Q: What does DFT (r2SCAN) give for Ca2TaMoO6 [P2_1/m] (start: r²SCAN)?
A: The band gap of the r2SCAN starting point for G0W0 is 1.23 eV.